Formula	Symmetry	Method	Remark	Result
Ba3 N1 P1	Pm-3m	PET-OMAD-S+D3(BJ) (machine-learned potential)	-	volume of the conventional unit cell 145.2 Å³; number of atoms in the cell 5; volume per atom 29.03 Å³
Os2B3	P63/mmc	DFT-PBE	-	volume of the conventional unit cell 96.70 Å³; number of formula units Z 2
In1 Li1 Mg2 S4	I-42m	MACE-MPA-0 (machine-learned potential)	-	volume of the unit cell (16 atoms) 371.6 Å³; volume per atom 23.23 Å³
Bi2 O12 Sb2 Ti3	R3	DFT (r2SCAN)	-	unit-cell volume (hexagonal axes, Z = 3) 747.3 Å³
Fe1 Mn2 Sn1	F-43m	DFT (r2SCAN)	-	cell volume (Z = 4) 238.6 Å³
NaRh3O6	C2/m	DFT (r2SCAN)	-	volume of the conventional unit cell 1309 Å³; number of atoms in the cell 100
Mg4 S3 Te3 Zn2	P3m1	PET-OMat-S+D3(BJ) (machine-learned potential)	-	unit cell volume (Z = 1) 310.9 Å³
Mn1 O6 Se2 Sr1	P21/c	r2SCAN+U	-	cell volume 636.0 Å³; number of atoms in the cell 40; volume per atom 15.90 Å³
Cr1 Cu1 F6	R-3	r2SCAN+U	-	unit cell volume (hexagonal axes, 24 atoms) 265.4 Å³
Zn2GaMo3O8	P43212	r2SCAN+U	-	unit cell volume 648.5 Å³; number of formula units Z 4; volume per atom 11.58 Å³
Ir4 Pt1 Rh7	P-1	DFT (r2SCAN)	-	volume of the unit cell (Z = 1) 167.9 Å³
Cu4 Y1 Zn2	I4/mmm	hybrid DFT (HSE06)	-	unit cell volume 210.3 Å³; number of formula units Z 2
Ca1 Cu2 Se4 Sr1	P4/mmm	MACE-MPA-0 (machine-learned potential)	-	unit cell volume 193.8 Å³; number of atoms in the cell 8; volume per atom 24.23 Å³
Cd2 In1 Na1 Se4	I-42m	hybrid DFT (HSE06)	-	volume of the conventional unit cell 477.7 Å³; number of atoms in the cell 16; volume per atom 29.86 Å³
Cu3 Hf1 O11 Ta3	C2/c	r2SCAN+U	-	cell volume (72 atoms) 859.0 Å³; volume per atom 11.93 Å³
Heusler LuAu2In	-	DFT (r2SCAN)	-	cell volume V 323.8 Å³; number of formula units Z 4
cubic Nb3Sn	-	DFT (r2SCAN)	-	volume of the conventional unit cell 149.2 Å³; number of atoms in the cell 8
Cl32 Mg3 Sn1 Tl24	Pm-3m	HSEsol	-	unit-cell volume (60 atoms) 1992 Å³
Nb1 Pt1 Se3 Te1	P3m1	rVV10	-	volume of the conventional unit cell 144.8 Å³; number of atoms in the cell 6; volume per atom 24.13 Å³
vacancy-ordered double perovskite Cs2HfBr6	Fm-3m	DFT (r2SCAN)	-	volume of the unit cell (36 atoms) 1321 Å³
Co1 Mn3 Ti4	P4/mmm	DFT (r2SCAN)	-	volume of the unit cell (Z = 1) 107.4 Å³
Mn1 O4 W1	P2/c	r2SCAN+rVV10	-	conventional cell volume (Z = 2) 135.1 Å³
Bi2 Mg1 O4	P42/mbc	r2SCAN+rVV10	-	unit cell volume (28 atoms) 442.7 Å³
Co1 La2 O6 Sn1	C2/m	r2SCAN+U	-	cell volume (Z = 2) 262.2 Å³
Fe6 Pd1 Pt1	P4/mmm	EAM (force field)	-	conventional cell volume 98.42 Å³; number of formula units Z 1; volume per atom 12.30 Å³
O8 S2 Si1	C2/c	r2SCAN+rVV10	-	cell volume V (Z = 4) 548.7 Å³
Co5 Mo1 Nb1 Pt1	P1	DFT (r2SCAN)	doubtful	cell volume V (Z = 3) 298.1 Å³; volume per atom 12.42 Å³
fergusonite GdNbO4	-	r2SCAN+rVV10	-	unit-cell volume (24 atoms) 301.2 Å³; volume per atom 12.55 Å³
TaW	Pm-3m	PET-MAD-S 1.6 (machine-learned potential)	-	unit cell volume 33.71 Å³; number of formula units Z 1; volume per atom 16.85 Å³
Sc3CSb	Pm-3m	r2SCAN+rVV10	-	unit cell volume 91.15 Å³; number of formula units Z 1; volume per atom 18.23 Å³
Ag1 Au1 Sc1 Y1	F-43m	vdW-DF3-opt1	-	cell volume 336.0 Å³; number of atoms in the cell 16
Co1 Ni3 Pt2 Si6	P4mm	SevenNet-l3i5 (machine-learned potential)	-	cell volume (12 atoms) 150.1 Å³